{"formula": "InGa3N4", "sg": "P3m1", "case": "N on In's site", "xc": "r2SCAN with HSE06 band edges", "ZPL energy for hole capture by the 0 charge state [eV]": 1.30, "Franck–Condon shift for hole capture at charge 0 [eV]": 0.27, "mean phonon energy ħω for hole capture at q = 0 [meV]": 57, "lower bound on the Huang–Rhys factor S for hole capture in charge state 0": 4.8, "classical energy barrier for hole capture by multiphonon emission at charge 0 [eV]": 0.96, "free-to-bound emission peak (radiative hole capture, initial q = 0) [eV]": 1.03}